Simulation summary

We ran r2SCAN on MgSc₂ (space group P3̄m1) and found that its states at the Fermi level per eV per atom of its element (Sc 3d) is 0.66. When Ba2Cu3Si5 (space group Ibam) is calculated with r2SCAN, the states at the Fermi level per eV per atom of its element (Ba 5d) is 0.21, the states at the Fermi level per eV per atom of its element (Cu 3d) is 0.066 and the states at the Fermi level per eV per atom of its element (Si 3p) is 0.21. When AgRh₂Ca₅ (space group I4/mcm) is calculated with r2SCAN, the states at the Fermi level per eV per atom of its element (Ca 3d) is 0.32, the states at the Fermi level per eV per atom of its element (Rh 4d) is 0.38 and the states at the Fermi level per eV per atom of its element (Ag 4d) is 0.017. When GaScY₂N (space group P4/mmm) is calculated with r2SCAN, the states at the Fermi level per eV per atom of its element (Y 4d) is 0.61, the states at the Fermi level per eV per atom of its element (Sc 3d) is 0.84, the states at the Fermi level per eV per atom of its element (Ga 4s) is 0.002, the states at the Fermi level per eV per atom of its element (Ga 4p) is 0.015 and the states at the Fermi level per eV per atom of its element (N 2p) is 0.031. We ran r2SCAN on Ir₂RuFe (space group P4/mmm) and found that its states at the Fermi level per eV per atom of its element (Fe 3d) is 0.57, its states at the Fermi level per eV per atom of its element (Ru 4d) is 0.93 and its states at the Fermi level per eV per atom of its element (Ir 5d) is 0.53. We ran r2SCAN on AuAgZr₄C₂ (space group Amm2) and found that its states at the Fermi level per eV per atom of its element (Zr 4d) is 0.89, its states at the Fermi level per eV per atom of its element (Ag 4d) is 0.052, its states at the Fermi level per eV per atom of its element (Au 5d) is 0.088 and its states at the Fermi level per eV per atom of its element (C 2p) is 0.12. We ran r2SCAN on IrRhSc₂ (space group Fm3̄m) and found that its states at the Fermi level per eV per atom of its element (Sc 3d) is 0.14, its states at the Fermi level per eV per atom of its element (Rh 4d) is 0.40 and its states at the Fermi level per eV per atom of its element (Ir 5d) is 0.17. We ran r2SCAN on Pt₄Pd₃Fe₂ (space group C2/m) and found that its states at the Fermi level per eV per atom of its element (Fe 3d) is 0.71, its states at the Fermi level per eV per atom of its element (Pd 4d) is 0.58 and its states at the Fermi level per eV per atom of its element (Pt 5d) is 0.56. When GaZn₂Y₂ (space group C2/m) is calculated with r2SCAN, the states at the Fermi level per eV per atom of its element (Y 4d) is 1.19, the states at the Fermi level per eV per atom of its element (Zn 3d) is 0.016, the states at the Fermi level per eV per atom of its element (Ga 4s) is 0.017 and the states at the Fermi level per eV per atom of its element (Ga 4p) is 0.33. When LiCe3Pa3S8 (space group R-3m) is calculated with r2SCAN, the states at the Fermi level per eV per atom of its element (Ce 5d) is 0.46, the states at the Fermi level per eV per atom of its element (Ce 4f) is 0.27, the states at the Fermi level per eV per atom of its element (Pa 6d) is 0.33, the states at the Fermi level per eV per atom of its element (Pa 5f) is 0.58 and the states at the Fermi level per eV per atom of its element (S 3p) is 0.019. We ran r2SCAN on Ga₅InCu (space group P4/mmm) and found that its states at the Fermi level per eV per atom of its element (Cu 3d) is 0.11, its states at the Fermi level per eV per atom of its element (In 5s) is 0.11, its states at the Fermi level per eV per atom of its element (In 5p) is 0.25, its states at the Fermi level per eV per atom of its element (Ga 4s) is 0.11 and its states at the Fermi level per eV per atom of its element (Ga 4p) is 0.32. We ran r²SCAN+rVV10 on Bi₃AuPd₄Sr₂ (space group P4̄m2) and found that its states at the Fermi level per eV per atom of its element (Sr 4d) is 0.36, its states at the Fermi level per eV per atom of its element (Pd 4d) is 0.30, its states at the Fermi level per eV per atom of its element (Au 5d) is 0.084, its states at the Fermi level per eV per atom of its element (Bi 6s) is 0.040 and its states at the Fermi level per eV per atom of its element (Bi 6p) is 0.56. When ScNb2Mn3 (space group P4/mmm) is calculated with r2SCAN, the states at the Fermi level per eV per atom of its element (Sc 3d) is 0.83, the states at the Fermi level per eV per atom of its element (Nb 4d) is 0.62 and the states at the Fermi level per eV per atom of its element (Mn 3d) is 0.49. We ran r2SCAN on Zr₁₅N₁₆ (space group P1̄) and found that its states at the Fermi level per eV per atom of its element (Zr 4d) is 0.48 and its states at the Fermi level per eV per atom of its element (N 2p) is 0.10. When AuGe₃Te₄ (space group Amm2) is calculated with r²SCAN+rVV10, the states at the Fermi level per eV per atom of its element (Au 5d) is 0.22, the states at the Fermi level per eV per atom of its element (Ge 4s) is 0.10, the states at the Fermi level per eV per atom of its element (Ge 4p) is 0.13, the states at the Fermi level per eV per atom of its element (Te 5s) is 0.017 and the states at the Fermi level per eV per atom of its element (Te 5p) is 0.36. We ran r2SCAN on Zn₂RhSc₆ (space group Immm) and found that its states at the Fermi level per eV per atom of its element (Sc 3d) is 0.80, its states at the Fermi level per eV per atom of its element (Rh 4d) is 0.14 and its states at the Fermi level per eV per atom of its element (Zn 3d) is 0.014.